Calculated properties

| compound | space group | method | remark | result |
|---|---|---|---|---|
| ScOBr | Pmmn | SevenNet-l3i5+D3(BJ) (machine-learned potential) | - | cell volume V 121.7 Å³; number of atoms in the cell 6 |
| Mg₂STe | Cm | DFT (PBEsol) | doubtful: it relaxed to a cell whose proportions differ from the given one's by over 8% | cell volume V 220.3 Å³; number of formula units Z 2; volume per atom 27.54 Å³ |
| rock-salt VC | Fm-3m | SevenNet-0 (machine-learned potential) | - | cell volume V (Z = 4) 71.73 Å³; volume per atom 8.966 Å³ |
| TaVO5 | Cmcm | DFT (PBEsol) | - | cell volume V 445.6 Å³; number of formula units Z 4 |
| MgHg4Se5 | I-4m2 | r2SCAN meta-GGA | - | cell volume V 577.3 Å³; number of formula units Z 2; volume per atom 28.87 Å³ |
| MgZn4S5 | Imm2 | r2SCAN+D3(BJ)-ATM | - | cell volume V 398.7 Å³; number of atoms in the cell 20 |
| Ir2Zn3Sn5 | P3 | r2SCAN meta-GGA | - | cell volume V 1519 Å³; number of formula units Z 7; volume per atom 21.70 Å³ |
| L12 FeNi₃ | Pm3̄m | OFR2 | - | cell volume V (4 atoms) 42.72 Å³ |
| InGa₂Al₃P₆ | C2 | PET-OMAD-S (machine-learned potential) | - | cell volume V (Z = 2) 505.8 Å³; volume per atom 21.07 Å³ |
| GaBiSe4 | Cmmm | SevenNet-l3i5 (machine-learned potential) | - | cell volume V 335.5 Å³; number of atoms in the cell 12 |
| RbKZnSn | P21/m | r2SCAN+D3(BJ)-ATM | - | cell volume V 291.4 Å³; number of atoms in the cell 8 |
| NiV2Se4 | P-3m1 | r2SCAN+rVV10 | - | cell volume V (Z = 1) 125.0 Å³ |
| Ti6PdPt | Pm-3 | PET-OMat-S (machine-learned potential) | - | cell volume V (8 atoms) 128.7 Å³ |
| Zr₆C₃N₂ | C2/m | DFT (PBEsol) | - | cell volume V (Z = 2) 297.6 Å³ |
| Ti₂RuNiSi₂ | R3̄m | DFT-LDA | - | cell volume V (hexagonal axes, 18 atoms) 266.1 Å³ |
| Cs2MgPbTe4 | I-42m | r2SCAN meta-GGA | - | cell volume V 652.9 Å³; number of atoms in the cell 16 |
| Ta₃Sn | Pm3̄n | PET-OMat-S (machine-learned potential) | - | cell volume V 150.7 Å³; number of atoms in the cell 8 |
| UPtGa | P-62m | DFT-LDA | - | cell volume V 164.7 Å³; number of formula units Z 3 |
| BeCdSn₂P₄ | I4̄ | MS2 | - | cell volume V 358.6 Å³; number of formula units Z 2 |
| BiSb | Pnma | r2SCAN meta-GGA | - | cell volume V (8 atoms) 280.7 Å³ |
| Hg2Pt2Ga | C2/c | r2SCAN meta-GGA | - | cell volume V 383.8 Å³; number of formula units Z 4; volume per atom 19.19 Å³ |
| Hf₂PdH₂ | I4/mmm | r2SCAN meta-GGA | - | cell volume V (Z = 2) 124.7 Å³; volume per atom 12.47 Å³ |
| Pb₄CdS₃Se₂ | I4mm | DFT (PBEsol) | - | cell volume V 513.2 Å³; number of formula units Z 2 |
| Pb₂Sn₂S₂TeSe | P4/mmm | DFT-LDA | - | cell volume V 214.1 Å³; number of atoms in the cell 8 |
| PtPd3Ge2Si2 | Pm | optB88-vdW | - | cell volume V 129.2 Å³; number of formula units Z 1; volume per atom 16.15 Å³ |
| Nb2V3Ru | Cmmm | DFT (PBEsol) | - | cell volume V (12 atoms) 173.7 Å³ |
| TiAlRu | Pmma | HSE06 hybrid DFT | - | cell volume V 358.9 Å³; number of formula units Z 8 |
| InAlN₂ | Pna2₁ | r2SCAN meta-GGA | - | cell volume V 203.4 Å³; number of formula units Z 4 |
| Pb₂STe | P4/mmm | r2SCAN meta-GGA | - | cell volume V 124.5 Å³; number of formula units Z 1 |
| Zn3InAlO6 | R3m | DFT (PBEsol) | - | cell volume V (hexagonal axes, Z = 3) 393.0 Å³ |
| MoCo₂B₄ | Immm | PET-OMat-S (machine-learned potential) | - | cell volume V 115.3 Å³; number of formula units Z 2; volume per atom 8.234 Å³ |
| CoB | Cmcm | TPSS | - | cell volume V (Z = 4) 61.19 Å³ |